[r²SCAN+rVV10 with HSE06 band edges] Cd4Te3S in Pmm2, V on Cd's site, site 1b at 0 0.5 0.06: unpaired electrons (charge +1) = 2, unpaired electrons (charge 0) = 3
[r²SCAN with HSE06 band edges] Ba4Sb6O19 in I23, Sb vacancy: unpaired electrons (charge -1) = 0.00, unpaired electrons (charge -3) = 0.00, unpaired electrons (charge -4) = 1, unpaired electrons (charge -5) = 0.00
[r²SCAN with HSE06 band edges] O4PdTi in I4_1md, point defect Al_Ti (remark: further charges may be stable): unpaired electrons (charge 0) = 1, unpaired electrons (charge -1) = 0.00
[r²SCAN with HSE06 band edges] Ba2LaO6Ta in P2_1/c, point defect V_Ba (remark: further charges may be stable): unpaired electrons (charge +2) = 0.00, unpaired electrons (charge -1) = 1, unpaired electrons (charge -2) = 0.00
[r²SCAN+rVV10 with HSE06 band edges] BaPdTe in I41md, As on Te's site (remark: further charges may be stable): unpaired electrons (charge 0) = 1, unpaired electrons (charge -1) = 0.00
[r²SCAN+rVV10 with HSE06 band edges] As4Ca3In2 in Pnnm, point defect In_As, Wyckoff site 4g, x = 0.23, y = 0.83, z = 0: unpaired electrons (charge 0) = 0.00, unpaired electrons (charge -1) = 1